{"compound": "C12H12CoN4O4", "space_group": "C2/c", "method": "r2SCAN+rVV10 shifted to the HSE06 gap", "refractive index n along [010] at λ = 589 nm": 1.68, "real part of the refractive index at 589 nm with the electric field 34° off the a axis": 1.72, "refractive index at 38° from [001] at a wavelength of 589 nm": 1.86}